In the lab, YB2 (P6/mmm) shows a linear thermal expansion coefficient of 9.4 10⁻⁶/K (AlB2 type, along a, 293 to 873 K). Calculations on AlB2-type YB2 (P6/mmm) with r²SCAN yield an αV/3 at 300 K of 6.7 ppm/K, a mean coefficient of linear thermal expansion from 300 to 1000 K of 8.5 ppm/K, an αL (full QHA, 300 K) of 6.9 ppm/K, a Grüneisen parameter γ at 300 K of 1.32, a thermal pressure slope αV·KT at 300 K of 3.3 MPa/K and a relative volume increase due to zero-point motion of 0.82 % of volume.

Calculations on orthorhombic CuSrO2 with r²SCAN yield an αV/3 at 300 K of 11.4 ppm/K, an αL (full QHA, 300 K) of 12.0 ppm/K, a Grüneisen parameter γ at 300 K of 1.25, a thermal pressure slope αV·KT at 300 K of 3.1 MPa/K, a relative volume increase due to zero-point motion of 0.74 % of volume and an equilibrium volume at 300 K of 14.44 Å3/atom.